| crystal | space group | method | result |
|---|---|---|---|
| rhombohedral tungsten telluride W₃Te₄ | R3̄ | r2SCAN+rVV10 | shortest W–W distance 2.66 Å; W–Te nearest-neighbor distance 2.75 Å |
| tetragonal molybdenum nickel germanide MoNi₁₄Ge | P4/mmm | r2SCAN meta-GGA | shortest Ni–Ni distance 2.46 Å; Mo–Ni nearest-neighbor distance 2.50 Å; Ni–Ge nearest-neighbor distance 2.50 Å |
| monoclinic nickel platinum germanide Ni₆Pt₂Ge | C2/m | r2SCAN meta-GGA | Ni–Ge nearest-neighbor distance 2.43 Å; shortest Ni–Ni distance 2.44 Å; Ni–Pt nearest-neighbor distance 2.55 Å |
| cubic Sr₄Ru₆O₁₈Cl | I23 | r2SCAN meta-GGA | Ru–O nearest-neighbor distance 1.94 Å; Sr–O nearest-neighbor distance 2.56 Å; Sr–Cl nearest-neighbor distance 2.97 Å |
| orthorhombic intermetallic Mn₂CoGa | Imm2 | r2SCAN meta-GGA | Co–Ga nearest-neighbor distance 2.51 Å; Mn–Co nearest-neighbor distance 2.53 Å; shortest Mn–Mn distance 2.58 Å |
| monoclinic MoS₂Br₁₂ | C2/m | r2SCAN+U+rVV10 | S–Br nearest-neighbor distance 2.23 Å; Mo–Br nearest-neighbor distance 2.54 Å |
| ErNiGe | Pnma | r2SCAN meta-GGA | Ni–Ge nearest-neighbor distance 2.42 Å; Er–Ni nearest-neighbor distance 2.87 Å |
| triclinic Cd₂Mn(PO₄)₂ | P1̄ | r2SCAN+U | P–O nearest-neighbor distance 1.54 Å; Mn–O nearest-neighbor distance 2.11 Å; Cd–O nearest-neighbor distance 2.21 Å |
| SrBi6O4(PO4)4 | P-1 | r2SCAN meta-GGA | P–O nearest-neighbor distance 1.54 Å; Bi–O nearest-neighbor distance 2.12 Å; Sr–O nearest-neighbor distance 2.52 Å |
| monoclinic intermetallic Pd₂CuAg₆ | C2/m | r2SCAN meta-GGA | shortest Ag–Ag distance 2.80 Å; Cu–Ag nearest-neighbor distance 2.82 Å; Pd–Ag nearest-neighbor distance 2.82 Å |
| trigonal intermetallic Mg₇IrPt₂ | P3m1 | r2SCAN meta-GGA | Mg–Pt nearest-neighbor distance 2.57 Å; Mg–Ir nearest-neighbor distance 2.62 Å; shortest Mg–Mg distance 2.75 Å |
| La8Ge3AsTe4 | R-3m | r2SCAN+rVV10 | La–Ge nearest-neighbor distance 3.07 Å; La–As nearest-neighbor distance 3.09 Å; La–Te nearest-neighbor distance 3.29 Å |
| Zr2SiAsS2 | P-4m2 | r2SCAN meta-GGA | Si–As nearest-neighbor distance 2.57 Å; Zr–S nearest-neighbor distance 2.72 Å |
| tetragonal titanium tantalum germanide Ti₄TaGe₃ | I4/mcm | r2SCAN meta-GGA | shortest Ge–Ge distance 2.58 Å; shortest Ta–Ta distance 2.58 Å; Ti–Ge nearest-neighbor distance 2.64 Å |
| orthorhombic lanthanum neptunium telluride LaNpTe₆ | Amm2 | r2SCAN+rVV10 | shortest Te–Te distance 3.10 Å; Np–Te nearest-neighbor distance 3.23 Å; La–Te nearest-neighbor distance 3.26 Å |
| CaFe4As3 | Pnma | r2SCAN meta-GGA | Fe–As nearest-neighbor distance 2.40 Å; Ca–As nearest-neighbor distance 2.97 Å |
| monoclinic intermetallic SrAu₂In₃ | C2/m | r2SCAN meta-GGA | shortest Au–Au distance 2.77 Å; Au–In nearest-neighbor distance 2.79 Å; Sr–Au nearest-neighbor distance 3.30 Å |
| monoclinic Cu₂AsCl₆ | C2/c | r2SCAN+U+rVV10 | Cu–Cl nearest-neighbor distance 2.17 Å; As–Cl nearest-neighbor distance 2.21 Å |
| SrHfSi3O9 | P-6c2 | r2SCAN meta-GGA | Si–O nearest-neighbor distance 1.61 Å; Hf–O nearest-neighbor distance 2.08 Å; Sr–O nearest-neighbor distance 2.64 Å |
| triclinic calcium manganese oxide Ca₂Mn₉O₁₃ | P1̄ | r2SCAN+U | Mn–O nearest-neighbor distance 1.88 Å; Ca–O nearest-neighbor distance 2.23 Å |
| triclinic C₁₉H₁₃BrO₃S | P1̄ | r2SCAN+rVV10 | C–H nearest-neighbor distance 1.08 Å; C–O nearest-neighbor distance 1.36 Å; shortest C–C distance 1.37 Å; O–S nearest-neighbor distance 1.44 Å; C–Br nearest-neighbor distance 1.91 Å |
| monoclinic Rb₂SeS₃ | C2/c | r2SCAN+rVV10 | shortest S–S distance 2.07 Å; Se–S nearest-neighbor distance 2.20 Å; Rb–S nearest-neighbor distance 3.28 Å |
| RbTl2U3S8 | R3m | r2SCAN+rVV10 | U–S nearest-neighbor distance 2.64 Å; Tl–S nearest-neighbor distance 2.94 Å; Rb–S nearest-neighbor distance 3.13 Å |
| triclinic C₁₁H₉ClN₄OS₂ | P1̄ | r2SCAN+rVV10 | H–N nearest-neighbor distance 1.04 Å; C–H nearest-neighbor distance 1.08 Å; C–O nearest-neighbor distance 1.24 Å; C–N nearest-neighbor distance 1.29 Å; shortest C–C distance 1.38 Å; C–S nearest-neighbor distance 1.72 Å |
| monoclinic intermetallic Co₂Ni₃Pt₄ | C2/m | r2SCAN meta-GGA | shortest Co–Co distance 2.41 Å; Co–Ni nearest-neighbor distance 2.53 Å; Co–Pt nearest-neighbor distance 2.56 Å; Ni–Pt nearest-neighbor distance 2.56 Å |
| monoclinic cesium copper plutonium oxide Cs₂Cu₂PuO₆ | C2/m | r2SCAN+U | Cu–O nearest-neighbor distance 1.86 Å; Pu–O nearest-neighbor distance 2.01 Å; Cs–O nearest-neighbor distance 3.09 Å |
| tetragonal intermetallic Ba₂Mg₃GaSn₄ | P4̄m2 | r2SCAN meta-GGA | Mg–Sn nearest-neighbor distance 2.82 Å; Ga–Sn nearest-neighbor distance 2.90 Å; Ba–Sn nearest-neighbor distance 3.77 Å |
| orthorhombic FeIn₂SbO₇ | Imma | r2SCAN+U | Sb–O nearest-neighbor distance 1.95 Å; Fe–O nearest-neighbor distance 2.01 Å; In–O nearest-neighbor distance 2.13 Å |
| monoclinic cobalt rhodium selenide Co₂RhSe₆ | C2/m | r2SCAN meta-GGA | Co–Se nearest-neighbor distance 2.32 Å; Rh–Se nearest-neighbor distance 2.48 Å |
| monoclinic calcium tin sulfide CaSnS₃ | P2₁/c | r2SCAN+rVV10 | Sn–S nearest-neighbor distance 2.34 Å; Ca–S nearest-neighbor distance 2.81 Å |
| monoclinic niobium molybdenum aluminum carbide Nb₂Mo₄Al₃C₃ | C2/c | r2SCAN meta-GGA | Mo–C nearest-neighbor distance 2.10 Å; Nb–C nearest-neighbor distance 2.18 Å; Mo–Al nearest-neighbor distance 2.76 Å |
| monoclinic C₄H₃BrN₂O | P2₁/c | r2SCAN+rVV10 | H–N nearest-neighbor distance 1.05 Å; C–H nearest-neighbor distance 1.09 Å; C–O nearest-neighbor distance 1.23 Å; C–N nearest-neighbor distance 1.32 Å; shortest C–C distance 1.37 Å; C–Br nearest-neighbor distance 1.88 Å |